{"formula": "orthorhombic BaZn3", "sg": "Pmmn", "xc": "r²SCAN", "elastic constant C11 [GPa]": 95.3, "elastic constant C12 [GPa]": 23.0, "elastic constant C13 [GPa]": 20.3, "elastic constant C22 [GPa]": 50.4, "elastic constant C23 [GPa]": 34.5, "elastic constant C33 [GPa]": 69.4}
{"formula": "La2ZnVO6", "sg": "P21/c", "xc": "r²SCAN+U", "lattice vibrational free energy at 50 K [meV/atom]": 56, "lattice vibrational free energy at 100 K [meV/atom]": 54, "lattice vibrational free energy at 200 K [meV/atom]": 43, "lattice vibrational free energy at 298 K [meV/atom]": 24, "lattice vibrational free energy at 600 K [meV/atom]": -73, "lattice vibrational free energy at 1000 K [meV/atom]": -258}